Simulation summary

Within HSE06 + spin-orbit coupling, free holes in Cd3Se2S (Cc, #9) is found to have a Seebeck coefficient at 600 K (doping 1e+18 per cm³) of 621 μV/K, a Seebeck coefficient at 600 K (doping 1e+19 per cm³) of 424 μV/K, a Seebeck coefficient at 600 K (doping 1e+20 per cm³) of 236 μV/K and a Seebeck coefficient at 600 K (doping 1e+21 per cm³) of 93 μV/K.
MnPb2Cl6 (P4_2/mnm, #136) was studied in HSE06, where its sizes of the largest moments within atomic spheres (Mn) equals 4.50 μB.
N incorporated on the O sublattice (N_O) in takedaite (Ca3B2O6) (at the chemical potential limit most favorable to the defect) was studied in r2SCAN with HSE06 band edges, where its formation energy with Fermi level in mid gap equals 1.79 eV.
Within r2SCAN+U, VAm2O4 (I4/mmm, #139) is found to have an energy of formation of -2.97 eV per atom.
Within r2SCAN+rVV10, Ag2SiO3 (P2_12_12_1, #19) is found to have a bulk modulus of 102 GPa.
Within r2SCAN + spin-orbit coupling, mobile electrons in Pd3Ca2O8 (R-3m, #166) (remark: The undoped crystal's own electrons and holes change the coefficient by 10 μV/K or more up to 10¹⁸ per cm³ at 900 K, and the second set's often at heavier doping and lower temperature too. Those values hang on the gap, and on giving electrons and holes the same relaxation time. r2SCAN usually makes a gap too narrow. HSE06 gives these bands a gap of 2.78 eV) is found to have a Seebeck coefficient at 900 K (doping 1e+18 per cm³) of -649 μV/K, a Seebeck coefficient at 900 K (doping 1e+19 per cm³) of -587 μV/K, a Seebeck coefficient at 900 K (doping 1e+20 per cm³) of -392 μV/K and a Seebeck coefficient at 900 K (doping 1e+21 per cm³) of -192 μV/K.
Within HSE06, Cd4SSeTe2 (P-42m) (remark: without LO-TO splitting) is found to have a top optical phonon of 237 cm⁻¹.
ZnLiNaS2 (P3m1, #156) was studied in r2SCAN + spin-orbit coupling, where its valence spin splitting equals 0.00 meV and its conduction spin splitting equals 0.00 meV.
BaIrIn6 (P4/mmm) was studied in r²SCAN, where its mean Bader charge (Ba) equals 1.21 e, its mean Bader charge (Ir) equals -1.34 e and its mean Bader charge (In) equals 0.02 e.
Within r²SCAN, Cu2Mg2SbAs (Pm, #6) is found to have a volume of 18.3 Å³ per atom.
Within r2SCAN+rVV10, amorphous La43Al22Hf18Zr17 oxynitride with 46% N (remark: a learned potential made the glass) is found to have a mean Born charge (Al) of 2.62 e, a mean Born charge (Hf) of 4.26 e, a mean Born charge (La) of 4.12 e, a mean Born charge (N) of -3.08 e, a mean Born charge (O) of -2.61 e and a mean Born charge (Zr) of 4.49 e.
Within r²SCAN, ScPdAu4 (C2/m) is found to have an absorption of a small sphere in water (400 to 700 nm) of 15 μm²/μm³ and an absorption of a small sphere in water (700 to 1350 nm) of 5.4 μm²/μm³.
C6H12N2O3 (P-1, #2) was studied in r2SCAN + spin-orbit coupling, where its valence spin splitting equals 0.00 meV, its valence spin splitting coefficient α equals 0.00 eV Å, its conduction spin splitting equals 0.00 meV and its conduction spin splitting coefficient α equals 0.00 eV Å.
Within PET-OMAD-S (machine-learned potential), InCuY2 (Fm-3m, #225) is found to have a lowest optical phonon at the zone centre (negative if imaginary) of 42.67 cm⁻¹.
NiAs-type NbS (+1.5% biaxial strain parallel to (10-10)) was studied in PBEsol, where its density of states within about 0.2 eV of the Fermi level equals 0.668 states/eV per atom, its mean Fermi velocity equals 5.133 10⁵ m/s, its energy relative to the unstrained cell equals 6.288 meV/atom and its mean in-plane stress, positive in tension equals 4.520 GPa.
Within r2SCAN + spin-orbit coupling, mobile electrons in NbSrO2N (Ima2, #46) is found to have a Seebeck coefficient at 600 K (doping 1e+18 per cm³) of -538 μV/K, a Seebeck coefficient at 600 K (doping 1e+19 per cm³) of -342 μV/K, a Seebeck coefficient at 600 K (doping 1e+20 per cm³) of -171 μV/K and a Seebeck coefficient at 600 K (doping 1e+21 per cm³) of -101 μV/K.
Within r²SCAN, Ga4IrRu2 (I4/mmm, #139) is found to have a mean Bader charge (Ru) of -0.64 e, a mean Bader charge (Ir) of -1.10 e and a mean Bader charge (Ga) of 0.60 e.
Within HSE06, Sn4Cu2VZr (P4mm, #99) (lattice parameters set to ZrVCu2Ge4 values) is found to have a calculated band gap of 0.00 eV.
a GaP(110)/AgAlS2(110) heterostructure was studied in r2SCAN+rVV10 with HSE06 band edges (remark: this method missed its lab check), where its valence offset (film less substrate) equals 1.12 eV and its conduction offset (film less substrate) equals 0.14 eV.
Within r2SCAN+rVV10, Ba5As2OSe (Cmc2_1, #36) is found to have a mean Bader charge (Ba) of 1.33 e, a mean Bader charge (As) of -1.89 e, a mean Bader charge (O) of -1.44 e and a mean Bader charge (Se) of -1.44 e.
BiTl2P2S7 (C2/c, #15) was studied in r2SCAN shifted to the HSE06 gap + spin-orbit coupling, where its refractive index at long wavelengths equals 2.68, its electronic permittivity equals 7.17, its refractive index at 589 nm equals 3.02, its birefringence at long wavelengths equals 0.205, its birefringence at 589 nm equals 0.321 and its onset of direct absorption at 1 per μm equals 2.34 eV.
Ti9Co2MgI6 (Pmm2, #25) (wavelength: 555, thickness: 200) was studied in r2SCAN, from the optical spectrum, where its plasma energy of the free electrons equals 1.24 eV.
Within r2SCAN + spin-orbit coupling, free holes in pentahydrite (MgSO4·5H2O) (remark: The holes are so heavy that they may hop rather than move in bands, which the calculation assumes) is found to have a highest power factor over relaxation time (300 K) of 1.7 ×10¹⁰ W/(m K² s), a highest power factor over relaxation time (600 K) of 1.8 ×10¹⁰ W/(m K² s) and a highest power factor over relaxation time (900 K) of 2.0 ×10¹⁰ W/(m K² s).
As measured, SrO (Fm-3m) has a static permittivity of 13.1 (rocksalt). B1 SrO was studied in revPBE+D3, where its static permittivity equals 18.9.
Ta2MgO6 (C2/m, #12) was studied in SevenNet-0 (machine-learned potential), where its lowest optical phonon at the zone centre (negative if imaginary) equals -76.26 cm⁻¹.
Within r2SCAN+rVV10 shifted to the HSE06 gap, NpRbCl6 (P-31c, #163) is found to have a calculated onset above band gap of 0.06 eV, an onset of direct absorption at 10 per μm of 3.77 eV, a direct absorption at 589 nm of 0.00 per μm and an efficiency of an ideal solar cell 0.5 μm thick by direct absorption of 4.3 %.
GaNiSc (P-62m, #189) (under uniaxial strain of +3% in the [1-100] direction, other dimensions fixed) was studied in PET-OMat-S (machine-learned potential), where its energy relative to the unstrained cell equals 7.349 meV/atom and its uniaxial stress, positive in tension equals 4.916 GPa.
Bi4Ba6O (P4/mnc, #128) was studied in r2SCAN+rVV10, where its nearest neighbours (Ba–O) equals 2.41 Å and its nearest neighbours (Bi–Bi) equals 3.53 Å.
Within PET-OMAD-S (machine-learned potential), SnRu6Hf5 (Immm, #71) is found to have a shear modulus (Hill average) of 106.9 GPa, a Young's modulus (Hill average) of 271.9 GPa and a Poisson's ratio (Hill average) of 0.272.
Within a model fitted to full electron-phonon transport (PBEsol, on bands fitted to HSE06's), ScLiO2 (I4_1/amd, #141) is found to have a best power factor with electrons, as a mean over directions, by a model fitted to full matrix elements of 5.3 μW/(cm K²).
VB(111) with a Pd(001) overlayer was studied in r2SCAN+rVV10, where its work of separation equals 4.30 J/m², its work of adhesion (at most twice the metal's surface energy) equals 4.20 J/m², its contact angle equals 0 degrees and its spacing equals 1.59 Å.
Within r²SCAN, W2AgSrO8 (P-1, #2) is found to have a nearest neighbours (W–O) of 1.75 Å, a nearest neighbours (Ag–O) of 2.10 Å and a nearest neighbours (Sr–O) of 2.45 Å.